zircon-type yttrium arsenate (YAsO4) in #141 was studied in r²SCAN, quasi-harmonic to first order, at constant pressure, with the electrons' part, if any, where its heat capacity at constant pressure at 300 K (r2SCAN) equals 110.4 J/(mol K). In experiments on YAsO4 (I41/amd), the heat capacity is 120.75 J/(mol K) (single crystal, 298.15 K).